Calculated properties

Q: What does r2SCAN+D3(BJ) give for Au2P2SeS3 (Cm)?
A: The density is 5.844 g/cm^3, the mean distance to the closest neighbouring atom is 2.148 Å, the cell length a is 10.65 Å, the b-axis length is 6.492 Å, the unit cell dimension c is 6.100 Å and the angle β between the conventional lattice vectors a and c is 121.7 degrees.

Q: What does r2SCAN+U give for Pb2MoO4 (P-421c)?
A: The density is 7.93 g/cm^3 and the energy relative to competing phases is 16 meV per atom.

Task: estimate the r2SCAN meta-GGA result for Na2SrHf2N4 (R-3m).
Answer: density 6.34 g/cm^3, energy relative to competing phases 81 meV per atom, E_coh 5.21 eV per atom and DOS(EF) 0.24 per eV per atom

Q: What does r2SCAN meta-GGA give for hcp Au (+0.5% strain applied along the [11-20] axis)?
A: The density is 18.59 g/cm^3, the mean distance to the closest neighbouring atom is 2.884 Å, the shortest center-to-vertex distance in the Au coordination polyhedron is 2.884 Å and the longest center-to-vertex distance in the Au coordination polyhedron is 2.952 Å.
As measured, unstrained Au (native gold, Fm-3m) has a density of 19.3 g/cm³.

Task: estimate the r2SCAN meta-GGA result for ZnPbPAs (R3m).
Answer: density 6.244 g/cm^3, mean distance to the closest neighbouring atom 2.498 Å, cell length a 4.121 Å, unit cell dimension c 20.53 Å and ⟨dNN⟩ (Pb site, 4-fold coordination) 2.675 Å

Q: What does r2SCAN meta-GGA give for CoRhTe6 (R-3)?
A: The density is 7.96 g/cm^3.

Task: estimate the r2SCAN+rVV10 result for amorphous Sn41Zn39Ga20 oxide (remark: a learned potential made the glass).
Answer: density 6.05 g/cm^3

Task: estimate the r2SCAN meta-GGA result for Ba5Zn2Sn (I4/mcm).
Answer: density 4.66 g/cm^3